First-principles data

Formula & Symmetry & Method & Remark & Result \\
\hline
FeMnNi & I4mm & PET-OMat-S (machine-learned potential) & not the ground state & cell volume V (Z = 2) 67.92 Å³ \\
LiPdGa2 & Fm-3m & DFT (PBE) & - & cell volume V 236.9 Å³; number of atoms in the cell 16 \\
B2 HfRu & Pm-3m & revPBE+D3 & - & cell volume V (Z = 1) 33.04 Å³; volume per atom 16.52 Å³ \\
Ca3Si4 & Immm & r2SCAN meta-GGA & - & cell volume V 312.3 Å³; number of atoms in the cell 14; volume per atom 22.31 Å³ \\